Computed values

Task: estimate the r2SCAN+rVV10 result for monoclinic ScNb<sub>2</sub>O<sub>6</sub> in P2<sub>1</sub>/c, #14 (remark: the magnetic order is undecided).
Answer: total spin moment 0.92 μB per formula unit